Computed values

[HSE06 with spin–orbit coupling] As2 S2 Se1 (space group R-3m): intrinsic thermopower at 600 K = -271 μV/K, intrinsic thermopower at 900 K = -167 μV/K
[HSE06 with spin–orbit coupling] Cd3 Se4 Te1 Zn2 (space group Imm2): intrinsic thermopower at 900 K = -417 μV/K
[HSE06 with spin–orbit coupling] pyrite-type magnesium ditelluride: intrinsic thermopower at 900 K = 435 μV/K
[r2SCAN with spin–orbit coupling] barium tin telluride BaSn3Te4 (space group Cmmm) (remark: The undoped crystal's own electrons and holes change the coefficient by 10 μV/K or more up to 10¹⁸ per cm³ at 600 K and up to 10¹⁹ at 900 K, and the second set's often at heavier doping and lower temperature too. Those values, of which some even have their sign reversed, hang on the gap, and on giving electrons and holes the same relaxation time. r2SCAN usually makes a gap too narrow. HSE06 gives these bands a gap of 0.41 eV): undoped a-axis Seebeck coefficient at 300 K = -113 μV/K, undoped a-axis Seebeck coefficient at 600 K = -27 μV/K, undoped a-axis Seebeck coefficient at 900 K = -71 μV/K, Seebeck tensor component S_bb at 300 K without doping = 31 μV/K, Seebeck tensor component S_bb at 600 K without doping = -39 μV/K, Seebeck tensor component S_bb at 900 K without doping = -123 μV/K
[r2SCAN with spin–orbit coupling] GeS (space group P4/nmm) (remark: The undoped crystal's own electrons and holes change the coefficient by 10 μV/K or more up to 10¹⁸ per cm³ at 900 K, and the second set's often at heavier doping and lower temperature too. Those values hang on the gap, and on giving electrons and holes the same relaxation time. r2SCAN usually makes a gap too narrow. HSE06 gives these bands a gap of 1.13 eV): intrinsic thermopower at 600 K = 208 μV/K, intrinsic thermopower at 900 K = 135 μV/K
[HSE06 with spin–orbit coupling] Ag2 Ba1 Ge1 S3 Se1 (space group P1): Seebeck coefficient along the maximum-conductivity direction at zero doping and T = 900 K = -134 μV/K, intrinsic Seebeck coefficient along the second most conductive axis at 900 K = -52 μV/K, undoped Seebeck coefficient along the third-best conducting direction at 900 K = -280 μV/K
[r2SCAN with spin–orbit coupling] C1 Si3 (space group P-4m2) (remark: The undoped crystal's own electrons and holes change the coefficient by 10 μV/K or more up to 10²⁰ per cm³ at 300 K, up to 10²¹ at 600 K and up to 10²¹ at 900 K, and the second set's often at heavier doping and lower temperature too. Those values hang on the overlap, and on giving electrons and holes the same relaxation time. r2SCAN can close a real gap. HSE06 gives these bands no gap): undoped a-axis Seebeck coefficient at 300 K = 22 μV/K, undoped a-axis Seebeck coefficient at 600 K = 50 μV/K, undoped a-axis Seebeck coefficient at 900 K = 70 μV/K, c-axis Seebeck coefficient α_c (undoped, T = 300 K) = -31 μV/K, c-axis Seebeck coefficient α_c (undoped, T = 600 K) = -34 μV/K, c-axis Seebeck coefficient α_c (undoped, T = 900 K) = -37 μV/K
[HSE06 with spin–orbit coupling] In2 Si1 Te1 (space group I-42d): undoped a-axis Seebeck coefficient at 600 K = -577 μV/K, undoped a-axis Seebeck coefficient at 900 K = -393 μV/K, c-axis Seebeck coefficient α_c (undoped, T = 600 K) = -599 μV/K, c-axis Seebeck coefficient α_c (undoped, T = 900 K) = -398 μV/K
[r2SCAN with spin–orbit coupling] HgGeS (space group Pmmn) (remark: The undoped crystal's own electrons and holes change the coefficient by 10 μV/K or more up to 10²⁰ per cm³ at 300 K, up to 10²⁰ at 600 K and up to 10²⁰ at 900 K, and the second set's often at heavier doping and lower temperature too. Those values, of which some even have their sign reversed, hang on the overlap, and on giving electrons and holes the same relaxation time. r2SCAN can close a real gap. HSE06 gives these bands no gap): c-axis Seebeck coefficient α_c (undoped, T = 300 K) = -2 μV/K, c-axis Seebeck coefficient α_c (undoped, T = 600 K) = -7 μV/K, c-axis Seebeck coefficient α_c (undoped, T = 900 K) = -23 μV/K
[r2SCAN with spin–orbit coupling] Ge1 Sn1 Te2 (space group Pnma) (remark: The undoped crystal's own electrons and holes change the coefficient by 10 μV/K or more up to 10¹⁸ per cm³ at 300 K, up to 10¹⁹ at 600 K and up to 10²⁰ at 900 K, and the second set's often at heavier doping and lower temperature too. Those values, of which some even have their sign reversed, hang on the gap, and on giving electrons and holes the same relaxation time. r2SCAN usually makes a gap too narrow. HSE06 gives these bands a gap of 0.47 eV): Seebeck tensor component S_bb at 300 K without doping = -285 μV/K, Seebeck tensor component S_bb at 600 K without doping = -145 μV/K, Seebeck tensor component S_bb at 900 K without doping = -101 μV/K
[r2SCAN with spin–orbit coupling] strontium indium phosphide Sr3In2P4 (space group Pnnm) (remark: The undoped crystal's own electrons and holes change the coefficient by 10 μV/K or more up to 10¹⁸ per cm³ at 900 K, and the second set's often at heavier doping and lower temperature too. Those values hang on the gap, and on giving electrons and holes the same relaxation time. r2SCAN usually makes a gap too narrow. HSE06 gives these bands a gap of 1.33 eV): undoped a-axis Seebeck coefficient at 600 K = -418 μV/K, undoped a-axis Seebeck coefficient at 900 K = -95 μV/K, c-axis Seebeck coefficient α_c (undoped, T = 600 K) = -376 μV/K, c-axis Seebeck coefficient α_c (undoped, T = 900 K) = -335 μV/K
[r2SCAN with spin–orbit coupling] MgAgAs-type ErPtSb (remark: The undoped crystal's own electrons and holes change the coefficient by 10 μV/K or more up to 10¹⁸ per cm³ at 300 K, up to 10¹⁹ at 600 K and up to 10¹⁹ at 900 K, and the second set's often at heavier doping and lower temperature too. Those values hang on the gap, and on giving electrons and holes the same relaxation time. In the DFT code and without spin-orbit coupling, HSE06 gives these bands a gap of 0.67 eV): intrinsic thermopower at 300 K = -119 μV/K, intrinsic thermopower at 600 K = -32 μV/K, intrinsic thermopower at 900 K = 12 μV/K
[r2SCAN with spin–orbit coupling] yttrium bismuth sulfide YBiS3 (space group P21/m): intrinsic thermopower at 900 K = 44 μV/K
[r2SCAN with spin–orbit coupling] As1 Bi1 O1 Sr4 (space group I4mm): intrinsic thermopower at 600 K = -122 μV/K, intrinsic thermopower at 900 K = -107 μV/K
[r2SCAN with spin–orbit coupling] calcium cadmium phosphide Ca2CdP2 (space group Cmc21): intrinsic thermopower at 900 K = -159 μV/K
[HSE06 with spin–orbit coupling] Cd4 S1 Se2 Te1 (space group I-42m): undoped a-axis Seebeck coefficient at 900 K = -609 μV/K, c-axis Seebeck coefficient α_c (undoped, T = 900 K) = -584 μV/K
[r2SCAN with spin–orbit coupling] IrN2 (iridium pernitride) (space group P21/c) (remark: The undoped crystal's own electrons and holes change the coefficient by 10 μV/K or more up to 10¹⁹ per cm³ at 600 K and up to 10²⁰ at 900 K, and the second set's often at heavier doping and lower temperature too. Those values hang on the gap, and on giving electrons and holes the same relaxation time. r2SCAN usually makes a gap too narrow. HSE06 gives these bands a gap of 1.10 eV): undoped Seebeck coefficient along the third-best conducting direction at 300 K = -66 μV/K, undoped Seebeck coefficient along the third-best conducting direction at 600 K = -53 μV/K, undoped Seebeck coefficient along the third-best conducting direction at 900 K = -60 μV/K
[r2SCAN with spin–orbit coupling] Cu2CdSiTeS3 (space group Cm) (remark: The undoped crystal's own electrons and holes change the coefficient by 10 μV/K or more up to 10¹⁸ per cm³ at 900 K, and the second set's often at heavier doping and lower temperature too. Those values hang on the gap, and on giving electrons and holes the same relaxation time. r2SCAN usually makes a gap too narrow. HSE06 gives these bands a gap of 1.70 eV): intrinsic thermopower at 600 K = -521 μV/K, intrinsic thermopower at 900 K = -363 μV/K
[HSE06 with spin–orbit coupling] MgPt3O6 (space group Cmmm): undoped a-axis Seebeck coefficient at 600 K = -1182 μV/K, undoped a-axis Seebeck coefficient at 900 K = -870 μV/K, Seebeck tensor component S_bb at 600 K without doping = -1164 μV/K, Seebeck tensor component S_bb at 900 K without doping = -842 μV/K, c-axis Seebeck coefficient α_c (undoped, T = 600 K) = 839 μV/K, c-axis Seebeck coefficient α_c (undoped, T = 900 K) = 571 μV/K
[r2SCAN with spin–orbit coupling] Bi1 Sb1 Te3 (space group P2/m) (remark: The undoped crystal's own electrons and holes change the coefficient by 10 μV/K or more up to 10¹⁹ per cm³ at 300 K, up to 10²⁰ at 600 K and up to 10²⁰ at 900 K, and the second set's often at heavier doping and lower temperature too. Those values hang on the gap, and on giving electrons and holes the same relaxation time. r2SCAN usually makes a gap too narrow. HSE06 gives these bands a gap of 0.12 eV): intrinsic thermopower at 300 K = 86 μV/K, intrinsic thermopower at 600 K = 45 μV/K, intrinsic thermopower at 900 K = 27 μV/K
[HSE06 with spin–orbit coupling] barium copper scandium telluride BaCuScTe3 (space group Cmcm): undoped a-axis Seebeck coefficient at 300 K = 152 μV/K, undoped a-axis Seebeck coefficient at 900 K = -38 μV/K
[r2SCAN with spin–orbit coupling] intermetallic CsGa7 (space group R-3m) (remark: The undoped crystal's own electrons and holes change the coefficient by 10 μV/K or more up to 10²⁰ per cm³ at 300 K, up to 10²⁰ at 600 K and up to 10²⁰ at 900 K, and the second set's often at heavier doping and lower temperature too. Those values, of which some even have their sign reversed, hang on the overlap, and on giving electrons and holes the same relaxation time. r2SCAN can close a real gap. HSE06 gives these bands no gap): intrinsic thermopower at 300 K = -28 μV/K, intrinsic thermopower at 600 K = -43 μV/K, intrinsic thermopower at 900 K = -49 μV/K
[r2SCAN with spin–orbit coupling] H2 Li1 N1 Sr2 (space group Pnma) (remark: The holes are so heavy that they may hop rather than move in bands, which the calculation assumes): intrinsic thermopower at 900 K = -758 μV/K
[r2SCAN with spin–orbit coupling] copper magnesium titanium selenide Cu2MgTiSe4 (space group I-42m) (remark: The undoped crystal's own electrons and holes change the coefficient by 10 μV/K or more up to 10¹⁸ per cm³ at 600 K and up to 10¹⁹ at 900 K, and the second set's often at heavier doping and lower temperature too. Those values hang on the gap, and on giving electrons and holes the same relaxation time. r2SCAN usually makes a gap too narrow. HSE06 gives these bands a gap of 1.71 eV): intrinsic thermopower at 600 K = -166 μV/K, intrinsic thermopower at 900 K = -49 μV/K
[r2SCAN with spin–orbit coupling] magnesium gallium nitride MgGaN (space group P4/nmm) (remark: The undoped crystal's own electrons and holes change the coefficient by 10 μV/K or more up to 10²¹ per cm³ at 300 K, up to 10²¹ at 600 K and up to 10²¹ at 900 K, and the second set's often at heavier doping and lower temperature too. Those values, of which some even have their sign reversed, hang on the overlap, and on giving electrons and holes the same relaxation time. r2SCAN can close a real gap): intrinsic thermopower at 300 K = -1 μV/K, intrinsic thermopower at 600 K = -4 μV/K, intrinsic thermopower at 900 K = -6 μV/K
[r2SCAN with spin–orbit coupling] barium silver telluride Ba3Ag2Te4 (space group C2/m): Seebeck coefficient along the maximum-conductivity direction at zero doping and T = 900 K = -435 μV/K, intrinsic Seebeck coefficient along the second most conductive axis at 900 K = -163 μV/K, undoped Seebeck coefficient along the third-best conducting direction at 900 K = 566 μV/K
[r2SCAN with spin–orbit coupling] Ba1 Hf1 O1 S2 (space group P4/mmm): intrinsic thermopower at 900 K = -506 μV/K
[HSE06 with spin–orbit coupling] Ag1 Ge1 P3 Si1 (space group Cm): undoped Seebeck coefficient along the third-best conducting direction at 300 K = -82 μV/K, undoped Seebeck coefficient along the third-best conducting direction at 600 K = 42 μV/K, undoped Seebeck coefficient along the third-best conducting direction at 900 K = -8 μV/K
[r2SCAN with spin–orbit coupling] MgHg2Cd2Se5 (space group I-4m2) (remark: The undoped crystal's own electrons and holes change the coefficient by 10 μV/K or more up to 10¹⁸ per cm³ at 600 K and up to 10¹⁹ at 900 K, and the second set's often at heavier doping and lower temperature too. Those values, of which some even have their sign reversed, hang on the gap, and on giving electrons and holes the same relaxation time. r2SCAN usually makes a gap too narrow. HSE06 gives these bands a gap of 0.87 eV): intrinsic thermopower at 300 K = -638 μV/K, intrinsic thermopower at 600 K = -322 μV/K, intrinsic thermopower at 900 K = -215 μV/K
[HSE06 with spin–orbit coupling] lanthanum magnesium copper phosphide LaMgCuP2 (space group P3m1): undoped a-axis Seebeck coefficient at 600 K = 33 μV/K, undoped a-axis Seebeck coefficient at 900 K = -18 μV/K, c-axis Seebeck coefficient α_c (undoped, T = 600 K) = 102 μV/K, c-axis Seebeck coefficient α_c (undoped, T = 900 K) = 192 μV/K
[HSE06 with spin–orbit coupling] SbTeSe (space group C2/m): intrinsic thermopower at 300 K = -62 μV/K, intrinsic thermopower at 600 K = -35 μV/K, intrinsic thermopower at 900 K = -48 μV/K
[HSE06 with spin–orbit coupling] Cd1 In1 S1 Sb1 (space group R3m): undoped a-axis Seebeck coefficient at 300 K = 49 μV/K, undoped a-axis Seebeck coefficient at 600 K = 65 μV/K, undoped a-axis Seebeck coefficient at 900 K = 59 μV/K, c-axis Seebeck coefficient α_c (undoped, T = 300 K) = -205 μV/K, c-axis Seebeck coefficient α_c (undoped, T = 600 K) = -210 μV/K, c-axis Seebeck coefficient α_c (undoped, T = 900 K) = -208 μV/K